DFT results

According to MACE-MPA-0 (machine-learned potential), Sc8O8STe3 [P4/mmm] has a volume of the conventional unit cell (20 atoms) of 315.8 Å³. At the MACE-MPA-0 (machine-learned potential) level, Fe3CoN4 [Pc] shows a volume of the conventional unit cell (Z = 2) of 149.6 Å³. According to DFT-PBEsol, Zn3S2Te [I-4m2] has a volume of the conventional unit cell of 263.0 Å³, a number of formula units Z of 2 and a volume per atom of 21.92 Å³. At the DFT (r2SCAN) level, Zr26Ba3Na6N39 [P1] shows a volume of the conventional unit cell of 1076 Å³ and a number of formula units Z of 1. At the MACE-MPA-0 (machine-learned potential) level, MgBaAsBr [P4/nmm] shows a volume of the conventional unit cell (Z = 2) of 242.8 Å³ and a volume per atom of 30.35 Å³. According to DFT (r2SCAN), NiCe [Pm-3m] has a volume of the conventional unit cell of 38.88 Å³ and a number of atoms in the cell of 2. At the DFT-PBE level, V8Nb5 [R3m] shows a volume of the conventional unit cell (hexagonal axes) of 604.9 Å³ and a number of atoms in the cell of 39. According to DFT (r2SCAN), AlTl2CsF6 [I4/mmm] has a volume of the conventional unit cell of 367.6 Å³, a number of formula units Z of 2 and a volume per atom of 18.38 Å³. At the r2SCAN+rVV10 level, Ni3PtCr [C2/m] shows a volume of the conventional unit cell of 229.6 Å³ and a number of atoms in the cell of 20. According to hybrid DFT (HSE06), Sr7BeMn16F48 [P31m] has a volume of the conventional unit cell of 1108 Å³ and a number of atoms in the cell of 72. At the DFT (r2SCAN) level, ordered Sc0.5Al0.5N [P4/mmm] shows a volume of the conventional unit cell (4 atoms) of 40.22 Å³. At the DFT-PBEsol level, SnBi2O5 [Cmc2_1] shows a volume of the conventional unit cell of 497.4 Å³ and a number of atoms in the cell of 32. At the DFT (r2SCAN) level, VAg5S4Cl2 [Amm2] shows a volume of the conventional unit cell of 519.8 Å³ and a number of atoms in the cell of 24. At the BEEF-vdW level, Zn2ZrSc [Amm2] shows a volume of the conventional unit cell (8 atoms) of 154.3 Å³. At the r2SCAN+D3(BJ) level, BiAsSe [C2/m] shows a volume of the conventional unit cell (Z = 4) of 331.3 Å³. According to hybrid DFT (HSE06), GaInMn2La6S14 [P3] (remark: not the ground state) has a volume of the conventional unit cell of 564.8 Å³, a number of formula units Z of 1 and a volume per atom of 23.53 Å³. At the AM05 level, In4AgCuNi6 [I4/mmm] shows a volume of the conventional unit cell (Z = 2) of 334.7 Å³. At the DFT-PBEsol level, Ag2As2S3TeSe2 [Cm] shows a volume of the conventional unit cell of 457.9 Å³, a number of formula units Z of 2 and a volume per atom of 22.90 Å³. According to WC, CsKMgPb [P21/m] has a volume of the conventional unit cell (8 atoms) of 341.6 Å³. At the PET-OMAD-S (machine-learned potential) level, rhombohedral ScF3 [R-3c] (remark: doubtful) shows a volume of the conventional unit cell (hexagonal axes, Z = 6) of 390.7 Å³. At the r2SCAN+U+rVV10 level, Sc3VO6 [R-3] shows a volume of the conventional unit cell (hexagonal axes, 60 atoms) of 685.2 Å³ and a volume per atom of 11.42 Å³. According to DFT (r2SCAN), WYN3 [Pna2_1] has a volume of the conventional unit cell (Z = 4) of 240.8 Å³. According to DFT-PBEsol, NbRbCs2OF5 [I4mm] has a volume of the conventional unit cell (20 atoms) of 409.0 Å³ and a volume per atom of 20.45 Å³. According to MACE-MPA-0 (machine-learned potential), RbLuO2 [R-3m] has a volume of the conventional unit cell (hexagonal axes) of 223.6 Å³ and a number of formula units Z of 3. At the DFT (r2SCAN) level, PbBaPI [Pmm2] shows a volume of the conventional unit cell (Z = 1) of 191.7 Å³. According to r2SCAN+rVV10, MoSbAs22Te12Se24 [Pm] has a volume of the conventional unit cell (Z = 1) of 1570 Å³ and a volume per atom of 26.16 Å³. According to DFT (r2SCAN), B1 InN has a volume of the conventional unit cell of 101.0 Å³ and a number of atoms in the cell of 8. According to TM, In6Au2CuPd3 [R-3] has a volume of the conventional unit cell (hexagonal axes, 36 atoms) of 732.1 Å³. At the vdW-DF3-opt1 level, Mg3Hg3Se5Te [P3m1] shows a volume of the conventional unit cell of 344.5 Å³ and a number of formula units Z of 1. At the DFT (r2SCAN) level, SrCo5P3 [Cmcm] shows a volume of the conventional unit cell (36 atoms) of 470.9 Å³ and a volume per atom of 13.08 Å³. At the DFT (r2SCAN) level, In3Cu2Ir [C2/m] shows a volume of the conventional unit cell (12 atoms) of 199.6 Å³ and a volume per atom of 16.64 Å³. At the DFT (r2SCAN) level, InNi2Y4Si4 [C2/m] shows a volume of the conventional unit cell of 419.3 Å³, a number of formula units Z of 2 and a volume per atom of 19.06 Å³.